According to r2SCAN+rVV10, AgBiOSe in P4/nmm has a volume of the unit cell (Z = 2) of 149.9 Å³. According to DFT-r2SCAN, Mg6Ni8Zn8Ge7 in Fm-3m has a volume of the unit cell (116 atoms) of 1692 Å³ and a volume per atom of 14.59 Å³. According to r2SCAN+D4, claudetite (As2O3) has a volume of the unit cell (Z = 4) of 310.6 Å³ and a volume per atom of 15.53 Å³. According to MACE-MPA-0 (machine-learned potential), NbW6 in R-3m has a volume of the unit cell (hexagonal axes) of 342.3 Å³ and a number of formula units Z of 3. At the PBE+D3(BJ) level, HfZrS4 in C2/m shows a volume of the unit cell of 519.6 Å³ and a number of formula units Z of 4. According to PET-OMat-S (machine-learned potential), Ga in R-3m has a volume of the unit cell (hexagonal axes, 36 atoms) of 823.5 Å³. At the SevenNet-0 (machine-learned potential) level, KV2Br5Cl in Cm shows a volume of the unit cell of 571.5 Å³ and a number of atoms in the cell of 18. According to PBE+U, AgFeSnO4 in Pmc2_1 has a volume of the unit cell (Z = 4) of 339.4 Å³ and a volume per atom of 12.12 Å³. According to PET-OMat-S (machine-learned potential), Rh3Cu7 in C2/m has a volume of the unit cell of 252.4 Å³ and a number of atoms in the cell of 20. At the DFT-r2SCAN level, Th2ReOs3 in P63/mmc shows a volume of the unit cell (Z = 2) of 229.8 Å³ and a volume per atom of 19.15 Å³. At the DFT (LDA) level, BaSr4Zn in P4/mmm shows a volume of the unit cell (Z = 1) of 234.5 Å³ and a volume per atom of 39.09 Å³. At the DFT-PBE level, La2Mg3Bi4 in P-3m1 shows a volume of the unit cell of 612.5 Å³ and a number of formula units Z of 2. At the DFT-r2SCAN level, PaPt2Al in P63/mmc shows a volume of the unit cell (8 atoms) of 151.3 Å³. At the PET-OMAD-S (machine-learned potential) level, Zr3NbC4 in R-3m shows a volume of the unit cell (hexagonal axes, 24 atoms) of 293.5 Å³ and a volume per atom of 12.23 Å³. At the r2SCAN+rVV10 level, K3Dy2HoSe6 in C2/m shows a volume of the unit cell (24 atoms) of 678.7 Å³ and a volume per atom of 28.28 Å³. According to DFT (LDA), InCrBr3 in P2_1/c has a volume of the unit cell (Z = 4) of 516.8 Å³. According to DFT-PBEsol, MgInPt2Zn2 in Imm2 has a volume of the unit cell of 194.6 Å³, a number of formula units Z of 2 and a volume per atom of 16.22 Å³. At the DFT-PBEsol level, LiLa2CuO2Te2 in P-4m2 shows a volume of the unit cell (Z = 1) of 160.4 Å³. According to r2SCAN+D3, CdCl2 in R-3m has a volume of the unit cell (hexagonal axes) of 223.5 Å³ and a number of atoms in the cell of 9. At the r2SCAN+rVV10 level, SnSeS in P2_1/c shows a volume of the unit cell (Z = 4) of 351.7 Å³ and a volume per atom of 29.31 Å³. According to DFT-PBEsol, Nb2CN in Pmma has a volume of the unit cell (Z = 2) of 85.47 Å³. According to DFT-r2SCAN, Fe6Pt5Ni in Immm has a volume of the unit cell of 324.3 Å³ and a number of formula units Z of 2. According to SevenNet-0 (machine-learned potential), CsRb2BiF6 in R3 has a volume of the unit cell (hexagonal axes) of 714.1 Å³ and a number of formula units Z of 3. According to MACE-MPA-0+D3(BJ) (machine-learned potential), TaNb3Sb4 in Fdd2 has a volume of the unit cell of 1334 Å³ and a number of formula units Z of 8. At the DFT-r2SCAN level, lacroixite (NaAl(PO4)F) shows a volume of the unit cell of 327.7 Å³ and a number of formula units Z of 4. At the DFT-r2SCAN level, MnCr2Te4 in Fdd2 shows a volume of the unit cell of 1430 Å³ and a number of atoms in the cell of 56. According to PBE+D3, In2BP3 in I-4m2 has a volume of the unit cell of 246.3 Å³ and a number of atoms in the cell of 12. At the r2SCAN+SOC level, ordered Hf2.5Zr0.5As4 in I-4 shows a volume of the unit cell (28 atoms) of 534.5 Å³ and a volume per atom of 19.09 Å³. At the DFT-r2SCAN level, LaGa3O6 in P2_1/c shows a volume of the unit cell (Z = 4) of 490.8 Å³ and a volume per atom of 12.27 Å³. At the DFT-PBEsol level, GaBi5 in P-62m shows a volume of the unit cell of 171.9 Å³ and a number of formula units Z of 1. According to PET-OMAD-S (machine-learned potential), V4NiGa in Cmmm has a volume of the unit cell (Z = 2) of 150.3 Å³. At the MACE-MPA-0 (machine-learned potential) level, La6In2N in Fm-3m shows a volume of the unit cell (Z = 4) of 1069 Å³ and a volume per atom of 29.70 Å³.